ZnSn5 (Cmmm) / DFT-LDA (remark: doubtful: it relaxed to a cell whose proportions differ from the given one's by over 8%) / unit cell volume (12 atoms): 291.4 Å³ / volume per atom: 24.29 Å³
indium chromium bromide (In3Cr2Br9) (P3m1, trigonal) / r2SCAN+U+rVV10 / unit cell volume (Z = 2): 817.9 Å³
intermetallic Mg2MnPt3 (P4/mmm, tetragonal) / r2SCAN meta-GGA / unit cell volume (6 atoms): 91.56 Å³
intermetallic Ca2Zn3In (Cm, monoclinic) / r2SCAN meta-GGA / unit cell volume (Z = 2): 267.2 Å³
Lu2Ni3B6 (Cmmm) / DFT (PBE) / unit cell volume (22 atoms): 223.5 Å³ / volume per atom: 10.16 Å³
palladium aluminum silicide (PdAl4Si) (P4/mmm, tetragonal) / PET-OMat-S (machine-learned potential) / unit cell volume (6 atoms): 106.4 Å³ / volume per atom: 17.73 Å³
rubidium niobium oxide (Rb3NbO4) (Pnma, orthorhombic) / HSE06 hybrid DFT / unit cell volume: 713.3 Å³ / number of formula units Z: 4
cesium lithium silver telluride (CsLiAg2Te2) (P-3m1, trigonal) / r2SCAN meta-GGA / unit cell volume: 177.9 Å³ / number of formula units Z: 1 / volume per atom: 29.65 Å³
Mg2Cd2S3Se (R3m, rhombohedral) / DFT (PBEsol) / unit cell volume (hexagonal axes): 588.3 Å³ / number of formula units Z: 3 / volume per atom: 24.51 Å³
AuIn2AsTe2 (I-4m2, tetragonal) / r2SCAN meta-GGA / unit cell volume: 380.7 Å³ / number of formula units Z: 2
thallium copper hafnium sulfide (TlCuHfS3) (Pnma, orthorhombic) / r2SCAN meta-GGA / unit cell volume: 534.7 Å³ / number of formula units Z: 4 / volume per atom: 22.28 Å³
thallium iridate (Tl2Ir2O7) (Imma, orthorhombic) / r2SCAN meta-GGA / unit cell volume (44 atoms): 539.9 Å³ / volume per atom: 12.27 Å³
iron aluminate (FeAl2O4) (Fd-3m, cubic) / DFT (PBE) / unit cell volume (Z = 8): 553.3 Å³ / volume per atom: 9.880 Å³
lead sulfide (PbS) (Amm2, orthorhombic) / HSE06 hybrid DFT / unit cell volume: 389.4 Å³ / number of atoms in the cell: 12 / volume per atom: 32.45 Å³
platinum silver boride (Pt3AgB) (C2/m, monoclinic) / r2SCAN meta-GGA / unit cell volume: 289.8 Å³ / number of atoms in the cell: 20
hafnium cobalt boride (Hf2Co6B) (Fm-3m, cubic) / r2SCAN meta-GGA / unit cell volume (Z = 4): 419.4 Å³
scandium aluminum bismuth oxide (ScAlBi2O6) (Cm, monoclinic) / DFT-LDA / unit cell volume: 254.6 Å³ / number of atoms in the cell: 20
post-perovskite calcium stannate / DFT (PBEsol) / unit cell volume: 242.8 Å³ / number of formula units Z: 4
Mg4CdS5 (I-4m2) / r2SCAN meta-GGA / unit cell volume: 464.0 Å³ / number of formula units Z: 2 / volume per atom: 23.20 Å³
Pd6In5Ga (Cmmm) / r2SCAN meta-GGA / unit cell volume: 408.2 Å³ / number of formula units Z: 2 / volume per atom: 17.01 Å³
C10O10Tc2 (C2/c, monoclinic) / r2SCAN+rVV10 / unit cell volume (88 atoms): 1359 Å³
barium lanthanum fluoride (BaLaF5) (P4/mmm, tetragonal) / r2SCAN meta-GGA / unit cell volume (7 atoms): 108.3 Å³
hafnium zirconium nitride (HfZrN2) (P-6m2, hexagonal) / DFT (PBE) / unit cell volume: 47.73 Å³ / number of atoms in the cell: 4
Rb2SrPaS4 (P2/m) / r2SCAN+rVV10 / unit cell volume: 236.2 Å³ / number of atoms in the cell: 8
intermetallic Ti2NbPd9 (P4/mmm, tetragonal) / r2SCAN meta-GGA / unit cell volume: 179.6 Å³ / number of formula units Z: 1 / volume per atom: 14.97 Å³
orthorhombic germanium telluride / DFT-LDA (remark: doubtful) / unit cell volume: 199.8 Å³ / number of atoms in the cell: 8
In4GaAsSb4 (Imm2, orthorhombic) / SevenNet-0 (machine-learned potential) / unit cell volume (20 atoms): 675.8 Å³
potassium silver iridium chloride (K2AgIrCl6) (P-3m1, trigonal) / r2SCAN meta-GGA / unit cell volume (10 atoms): 278.4 Å³ / volume per atom: 27.84 Å³
strontium germanate (SrGeO3) (P2_1/c, monoclinic) / r2SCAN meta-GGA / unit cell volume: 593.2 Å³ / number of atoms in the cell: 40 / volume per atom: 14.83 Å³
intermetallic Hf2Ni (I4/mcm, tetragonal) / DFT (PBEsol) / unit cell volume: 207.2 Å³ / number of formula units Z: 4
Fe2ZrSi2 (I4/mmm) / DFT (PBEsol) / unit cell volume: 134.2 Å³ / number of formula units Z: 2
SiGe (Pmm2) / r2SCAN meta-GGA / unit cell volume: 256.1 Å³ / number of formula units Z: 6